Calculated properties

- BiGa$_{7}$Se$_{20}$ (space group Cm): rev-vdW-DF2 unit cell volume (Z = 2) 1448 Å³, volume per atom 25.86 Å³
- BaAu$_{2}$Se$_{2}$ (space group I4/mmm): DFT (r2SCAN) cell volume V 248.4 Å³, number of formula units Z 2
- LuScNi$_{2}$Ga$_{4}$ (space group Amm2): DFT (r2SCAN) unit cell volume (16 atoms) 252.2 Å³
- CdInAlSnN$_{4}$ (space group I$\bar{4}$): DFT (r2SCAN) unit cell volume (16 atoms) 224.5 Å³